First-principles data

| formula | symmetry | functional | remark | result |
|---|---|---|---|---|
| monoclinic AgNi₂F₆ | P2₁/c, #14 | r2SCAN | - | unit cell volume 217.6 Å³; number of atoms in the cell 18 |
| monoclinic AuCl₃ | P2₁/c, #14 | RPBE | it relaxed far from the starting structure | unit cell volume 715.4 Å³; number of atoms in the cell 16 |
| HfNbCN | P3m1 | MACE-MPA-0 (machine-learned potential) | - | conventional cell volume 46.34 Å³; number of formula units Z 1 |
| tetragonal SnSi₂ | I4/mmm, #139 | PBEsol | - | volume of the conventional unit cell (Z = 2) 113.0 Å³ |
| MgZnAg4Si2S8 | Amm2 | PET-OMat-S (machine-learned potential) | - | unit cell volume (32 atoms) 694.0 Å³ |
| orthorhombic Ni₂Pd₂Pt | Immm, #71 | r2SCAN | - | unit cell volume 134.5 Å³; number of atoms in the cell 10 |
| hexagonal Zr₆PtSi₂ | P6̄2m, #189 | PBEsol | - | conventional cell volume (9 atoms) 175.0 Å³ |
| 3R-GaSe | - | PET-OMat-S+D3(BJ) (machine-learned potential) | - | conventional cell volume (hexagonal axes, Z = 6) 293.9 Å³ |
| orthorhombic ordered InP₀.₅As₀.₅ | Pmm2, #25 | GFN1-xTB (tight binding) | - | conventional cell volume (12 atoms) 327.3 Å³; volume per atom 27.27 Å³ |
| rhombohedral In | R3̄m, #166 | HSE12s | - | unit cell volume (hexagonal axes) 1190 Å³; number of atoms in the cell 36 |
| orthorhombic FeCuPdNi | Pmm2, #25 | EAM (force field) | - | unit cell volume (Z = 3) 150.1 Å³ |
| tetragonal Cr₃₁Rh₅Al₄ | P4/mmm, #123 | r2SCAN | - | volume of the unit cell (Z = 1) 524.0 Å³ |
| rhombohedral Hf₃Si₄C₇ | R3m, #160 | PBEsol | - | unit cell volume (hexagonal axes) 526.8 Å³; number of formula units Z 3 |
| In2SeS | P-3m1 | LDA | - | volume of the conventional unit cell 210.2 Å³; number of atoms in the cell 8 |
| S | C2/m | LDA | - | conventional cell volume (4 atoms) 79.13 Å³ |
| Mg3Ga2S6 | R3 | r²SCAN+rVV10 | - | unit-cell volume (hexagonal axes) 750.4 Å³; number of atoms in the cell 33 |
| hexagonal TaNb₂N₃ | P6̄m2, #187 | LDA | - | cell volume 62.30 Å³; number of atoms in the cell 6; volume per atom 10.38 Å³ |
| tetragonal Pd₈TeS | P4̄, #81 | HSE06 | - | unit cell volume 158.9 Å³; number of formula units Z 1 |
| Al2O3 | Pbcn | r2SCAN | - | volume of the conventional unit cell 166.0 Å³; number of formula units Z 4 |
| SnSi5C3Ge3 | Pm | PET-OMat-S (machine-learned potential) | - | volume of the conventional unit cell (12 atoms) 187.4 Å³ |
| spinel CdCr₂Se₄ | - | AM05 | - | volume of the conventional unit cell (56 atoms) 1225 Å³ |
| Pb4Te3S | R-3m | r²SCAN+rVV10 | - | cell volume V (hexagonal axes) 767.8 Å³; number of formula units Z 3; volume per atom 31.99 Å³ |
| SmMnSi | P4/nmm | r2SCAN | - | conventional cell volume (Z = 2) 121.6 Å³ |
| monoclinic RbKS₅ | Cm, #8 | r²SCAN+SOC | - | volume of the unit cell (Z = 2) 435.9 Å³ |
| orthorhombic VPd₅ | Cmmm, #65 | PBEsol | - | unit cell volume (12 atoms) 170.6 Å³ |
| monoclinic MgCuF₄ | P2₁/c, #14 | WC | - | unit cell volume 135.6 Å³; number of atoms in the cell 12 |
| CaSnO2S | P4mm | r2SCAN | - | conventional cell volume 85.84 Å³; number of atoms in the cell 5 |
| triclinic Pd₄Pt₇In | P1̄, #2 | r2SCAN | - | volume of the unit cell (12 atoms) 186.2 Å³ |
| GaAlAsSb | P3m1 | PET-MAD-S 1.6 (machine-learned potential) | - | cell volume V 104.6 Å³; number of atoms in the cell 4; volume per atom 26.15 Å³ |
| AuBi2Sb2 | Aea2 | r2SCAN | - | unit cell volume (Z = 4) 576.6 Å³ |
| trigonal IrPtCu | P3m1, #156 | PBE | - | volume of the unit cell (Z = 1) 42.63 Å³ |
| ε1-Cu₃Ge | - | PET-MAD-S 1.6 (machine-learned potential) | - | unit-cell volume 98.40 Å³; number of formula units Z 2 |